DFT results

Pd(IO₃)₂ (space group Pbca, #61) | HSE06 | calculated E_g (direct) 3.02 eV | calculated band gap with SOC 2.82 eV | calculated minimum direct band gap with spin-orbit coupling 2.98 eV